{"formula": "Hf2Ta3C3F", "sg": "P-3m1", "xc": "the learned potential PET-MAD, at its own relaxed structure and not DFT's", "MLIP-relaxed volume [Å^3/atom]": 13.37, "ML-potential energy of formation for structures optimised with the same potential [eV/atom]": -1.236, "energy relative to competing phases from a machine-learning potential at its own optimized geometries [meV per atom]": 50}
{"formula": "Zr6AlSiC4", "sg": "P-6m2", "xc": "DFT-PBEsol", "volumetric mass density [g/cm^3]": 5.905, "average nearest-neighbor distance [Å]": 2.385, "lattice parameter a [Å]": 3.311, "length of lattice vector c [Å]": 19.27, "mean first-shell distance at the Zr site [Å]": 2.309}
{"formula": "t-lithium iron(III) oxide", "sg": "Pna2_1", "experiment": "LiFeO2 (cubic, Fm-3m): density = 4.368 g/cm³ (single crystal)", "xc": "DFT-r2SCAN", "volumetric mass density [g/cm^3]": 3.60, "decomposition energy (negative if stable) [meV per atom]": -73, "cohesive energy (E_coh) [eV/atom]": 4.91}
{"formula": "CeIrGe2", "sg": "Cmcm", "xc": "DFT-r2SCAN", "volumetric mass density [g/cm^3]": 9.77, "decomposition energy (negative if stable) [meV per atom]": 16, "cohesive energy (E_coh) [eV/atom]": 5.57, "Fermi-level density of states [per eV per atom]": 0.71}
{"formula": "SnSi4C5", "sg": "I-4", "xc": "PET-MAD-S 1.6 (machine-learned potential)", "volume [Å^3/atom]": 11.4}
{"formula": "PbGeC2", "sg": "P3m1", "xc": "DFT-r2SCAN", "VRH shear modulus G [GPa]": 94.36, "VRH Young's modulus [GPa]": 228.4, "elastic tensor component C11 [GPa]": 263.7, "elastic tensor component C12 [GPa]": 69.85, "elastic tensor component C13 [GPa]": 46.18, "elastic tensor component C33 [GPa]": 333.7}
{"formula": "Ba2TiMnO6", "sg": "Fm-3m", "case": "neutral Ba vacancy defect (VBa), simulation box of 30 atoms", "xc": "DFT-PBEsol", "remark": "not the ground state", "net spin magnetisation per cell [μB]": 7, "largest atomic spin magnetic moment [μB]": 2.230}
{"formula": "SnGe", "sg": "F-43m", "case": "(001) plane strained biaxially by +1.6%", "xc": "DFT-PBEsol", "computed energy gap [eV]": 0.00}
{"formula": "LiNiN", "sg": "P-6m2", "xc": "DFT-r2SCAN", "volumetric mass density [g/cm^3]": 3.48, "cohesive energy (E_coh) [eV/atom]": 3.75}
{"formula": "TmRhIn", "sg": "P-62m", "xc": "DFT-PBE", "volumetric mass density [g/cm^3]": 10.24, "decomposition energy (negative if stable) [meV per atom]": -7, "Fermi-level density of states [per eV per atom]": 0.63}
{"formula": "LiSiBO4", "sg": "I-4", "xc": "DFT-r2SCAN", "modulus of rigidity [GPa]": 68.8, "E [GPa]": 166}
{"formula": "LaUS2", "sg": "R-3m", "xc": "r²SCAN, for its lowest face", "surface energy γ [J/m2]": 0.72, "WF [eV]": 2.25}